La4AgCu3O4Se4 in P-42m by DFT-r2SCAN => cell volume V 298.4 Å³, number of formula units Z 1